Calculated properties

Within r²SCAN, petedunnite (CaZnSi2O6) (space group C2/c) (at 300 K) is found to have an a-axis phonon thermal conductivity κph of 4.2 W m⁻¹ K⁻¹, a lattice thermal conductivity along the b axis of 3.8 W m⁻¹ K⁻¹ and a κph ∥ c of 7.5 W m⁻¹ K⁻¹.
orthorhombic ordered Mg0.875Cd0.0625Zn0.0625O (space group Pmmm) (temperature: 600 K) was studied in r²SCAN, where its lattice heat conductivity equals 8.0 W m⁻¹ K⁻¹, its lattice thermal conductivity κl in the absence of isotopic disorder equals 8.1 W m⁻¹ K⁻¹, its lattice thermal conductivity at a grain size of 100 nm equals 4.9 W m⁻¹ K⁻¹, its lattice thermal diffusivity equals 2.0 mm²/s, its volumetric specific heat at constant volume equals 4.00 MJ/(m³ K) and its heat-capacity-weighted anharmonic linewidth (% of frequency) equals 3.4.
Within r2SCAN+rVV10, monoclinic ScSbSe3 (space group P21/m) (temperature: 600 K) is found to have an a-axis phonon thermal conductivity κph of 2.2 W m⁻¹ K⁻¹, a lattice thermal conductivity along the b axis of 3.1 W m⁻¹ K⁻¹ and a κph ∥ c of 0.59 W m⁻¹ K⁻¹.
orthorhombic MgFeScO4 (space group Imma) (temperature: 300 K) was studied in r2SCAN+U, where its lattice heat conductivity equals 25 W m⁻¹ K⁻¹, its lattice thermal conductivity κl in the absence of isotopic disorder equals 25 W m⁻¹ K⁻¹, its lattice thermal conductivity at a grain size of 100 nm equals 12 W m⁻¹ K⁻¹, its lattice thermal diffusivity equals 8.8 mm²/s, its volumetric specific heat at constant volume equals 2.80 MJ/(m³ K) and its heat-capacity-weighted anharmonic linewidth (% of frequency) equals 0.98.
Within r²SCAN, orthorhombic ordered Ga0.25Al0.75N (space group Pmn21) (temperature: 600 K) is found to have an a-axis phonon thermal conductivity κph of 49 W m⁻¹ K⁻¹, a lattice thermal conductivity along the b axis of 44 W m⁻¹ K⁻¹ and a κph ∥ c of 49 W m⁻¹ K⁻¹.
monoclinic NiP2S6 (space group C2) (temperature: 600 K) was studied in r2SCAN+rVV10, where its a-axis phonon thermal conductivity κph equals 5.7 W m⁻¹ K⁻¹, its lattice thermal conductivity along the b axis equals 5.3 W m⁻¹ K⁻¹ and its κph ∥ c equals 1.6 W m⁻¹ K⁻¹.
Within r2SCAN+U, Mg6ZnVO8 (space group P4/mmm) (at 600 K) is found to have an a-axis phonon thermal conductivity κph of 11 W m⁻¹ K⁻¹, a lattice thermal conductivity along the b axis of 11 W m⁻¹ K⁻¹ and a κph ∥ c of 9.6 W m⁻¹ K⁻¹.
Within r2SCAN+rVV10, monoclinic Pb2CdO2Br2 (space group C2/m) (temperature: 600 K) is found to have a lattice heat conductivity of 1.1 W m⁻¹ K⁻¹, a lattice thermal conductivity κl in the absence of isotopic disorder of 1.1 W m⁻¹ K⁻¹, a lattice thermal conductivity at a grain size of 100 nm of 0.90 W m⁻¹ K⁻¹, a lattice thermal diffusivity of 0.60 mm²/s, a volumetric specific heat at constant volume of 1.77 MJ/(m³ K) and a heat-capacity-weighted anharmonic linewidth (% of frequency) of 7.5.
orthorhombic CsHoSiS4 (space group P212121) (temperature: 600 K) was studied in r2SCAN+rVV10, where its a-axis phonon thermal conductivity κph equals 0.60 W m⁻¹ K⁻¹, its lattice thermal conductivity along the b axis equals 0.83 W m⁻¹ K⁻¹ and its κph ∥ c equals 0.31 W m⁻¹ K⁻¹.
Within r²SCAN, Ba2MgSeO6 (space group Fm-3m) (at 300 K) is found to have a lattice heat conductivity of 9.0 W m⁻¹ K⁻¹, a lattice thermal conductivity κl in the absence of isotopic disorder of 9.1 W m⁻¹ K⁻¹, a lattice thermal conductivity at a grain size of 100 nm of 5.2 W m⁻¹ K⁻¹, a lattice thermal diffusivity of 3.4 mm²/s, a volumetric specific heat at constant volume of 2.62 MJ/(m³ K) and a heat-capacity-weighted anharmonic linewidth (% of frequency) of 2.2.
Within r2SCAN+rVV10, orthorhombic Ba2MnS3 (space group Pnma) (temperature: 300 K) is found to have an a-axis phonon thermal conductivity κph of 2.2 W m⁻¹ K⁻¹, a lattice thermal conductivity along the b axis of 3.3 W m⁻¹ K⁻¹ and a κph ∥ c of 1.9 W m⁻¹ K⁻¹.
rhombohedral LiNbO2 (lithium niobite) (space group R3m) (temperature: 300 K) was studied in r²SCAN, where its lattice heat conductivity equals 21 W m⁻¹ K⁻¹, its lattice thermal conductivity κl in the absence of isotopic disorder equals 21 W m⁻¹ K⁻¹, its lattice thermal conductivity at a grain size of 100 nm equals 15 W m⁻¹ K⁻¹, its lattice thermal diffusivity equals 6.5 mm²/s, its volumetric specific heat at constant volume equals 3.21 MJ/(m³ K) and its heat-capacity-weighted anharmonic linewidth (% of frequency) equals 2.1.